| Formula | Space group | Functional | Remark | Enthalpy of formation [eV/atom] |
|---|---|---|---|---|
| ordered Ga0.5Al0.5Bi | R3m, rhombohedral | HSE06 | doubtful: it includes the strain energy of another functional's geometry | -0.04 |